Calculated properties

When rhombohedral TaV2MoO6 (No. 146) (P = 2.5 GPa) is calculated with GGA-PBEsol (remark: doubtful: it relaxed to a cell whose proportions differ from the given one's by over 8%), the lowest optical phonon frequency at Γ (imaginary shown as negative) is 147.1 cm^-1. When WTiSi3C5 (P3m1) (-2.4% uniaxial strain along [11-20]) is calculated with SevenNet-l3i5 (machine-learned potential), the lowest optical phonon frequency at Γ (imaginary shown as negative) is 51.98 cm^-1. We ran SevenNet-l3i5 (machine-learned potential) on tetragonal CaLaZn (No. 107) and found that its lowest optical phonon frequency at Γ (imaginary shown as negative) is 80.71 cm^-1. When tetragonal Ta2Pd (No. 129) is calculated with EAM (force field), the lowest optical phonon frequency at Γ (imaginary shown as negative) is 71.91 cm^-1. When CsK3Zn2Se4 (Cm) is calculated with GGA-PBEsol, the lowest optical phonon frequency at Γ (imaginary shown as negative) is 55.56 cm^-1, the average ε∞ is 4.465 and the static refractive index n(0) averaged over directions is 2.113. When MgSnO3 (Pnma) (on the lattice of CdSnO3) is calculated with GGA-PBEsol, the lowest optical phonon frequency at Γ (imaginary shown as negative) is -121.8 cm^-1. When M-YTaO4 (C2/c) (+3% uniaxial strain along [100], other dimensions held) is calculated with r²SCAN, the lowest optical phonon frequency at Γ (imaginary shown as negative) is 101.3 cm^-1. We ran PET-OMAD-S (machine-learned potential) on hexagonal YNbN2 (No. 194) ((0001) in-plane biaxial strain of +4.5%) and found that its lowest optical phonon frequency at Γ (imaginary shown as negative) is 110.3 cm^-1. When trigonal CaZrSO6 (No. 149) is calculated with BEEF-vdW, the lowest optical phonon frequency at Γ (imaginary shown as negative) is 42.28 cm^-1. We ran r²SCAN on tetragonal TaPt (No. 129) ((100) in-plane biaxial strain of -3%) and found that its lowest optical phonon frequency at Γ (imaginary shown as negative) is 112.1 cm^-1. When cubic AuPdSb (No. 216) is calculated with LDA, the lowest optical phonon frequency at Γ (imaginary shown as negative) is 105.9 cm^-1. We ran SevenNet-l3i5 (machine-learned potential) on monoclinic Fe3Au8 (No. 12) (remark: doubtful: it relaxed to a cell whose proportions differ from the given one's by over 8%) and found that its lowest optical phonon frequency at Γ (imaginary shown as negative) is 22.83 cm^-1. When tetragonal IrIn6 (No. 123) (P = 3 GPa) is calculated with r²SCAN, the lowest optical phonon frequency at Γ (imaginary shown as negative) is 27.73 cm^-1. When trigonal RbSrBiBr6 (No. 149) is calculated with r²SCAN, the lowest optical phonon frequency at Γ (imaginary shown as negative) is 13.80 cm^-1, the average ε∞ is 3.005, the static refractive index n(0) averaged over directions is 1.734 and the birefringence (ne − no) is -0.087. We ran r²SCAN on Mg7S2Se2Te3 (C2/m) and found that its lowest optical phonon frequency at Γ (imaginary shown as negative) is 21.68 cm^-1. When trigonal Cs2HfF6 (No. 164) is calculated with GGA-PBEsol, the lowest optical phonon frequency at Γ (imaginary shown as negative) is 52.41 cm^-1. When hexagonal CuAlS2 (No. 194) is calculated with GGA-PBEsol, the lowest optical phonon frequency at Γ (imaginary shown as negative) is 22.32 cm^-1, the average ε∞ is 7.083 and the static refractive index n(0) averaged over directions is 2.661. Experiment gives CuAlS2 (chalcopyrite, I-42d) a refractive index of 2.4. When rhombohedral YScO2 (No. 166) (P = 12 GPa) is calculated with r²SCAN, the lowest optical phonon frequency at Γ (imaginary shown as negative) is 140.8 cm^-1. When tetragonal GaAs (No. 136) ((001)-plane biaxial strain: +3.6%, cell clamped out of plane) is calculated with Tersoff (force field), the lowest optical phonon frequency at Γ (imaginary shown as negative) is 40.53 cm^-1. When rhombohedral PdPbF6 (No. 148) is calculated with r²SCAN, the lowest optical phonon frequency at Γ (imaginary shown as negative) is 86.92 cm^-1, the average ε∞ is 3.506 and the static refractive index n(0) averaged over directions is 1.873. We ran rVV10 on trigonal TiMo2S5Se (No. 156) and found that its lowest optical phonon frequency at Γ (imaginary shown as negative) is 24.07 cm^-1. We ran r²SCAN on orthorhombic TaW2Mo (No. 71) (P = 4 GPa) and found that its lowest optical phonon frequency at Γ (imaginary shown as negative) is 157.7 cm^-1. We ran PET-MAD-S 1.6 (machine-learned potential) on half-Heusler ZrPdSn and found that its lowest optical phonon frequency at Γ (imaginary shown as negative) is 174.0 cm^-1. When trigonal B3N2As (No. 156) is calculated with MACE-MPA-0 (machine-learned potential), the lowest optical phonon frequency at Γ (imaginary shown as negative) is 198.8 cm^-1.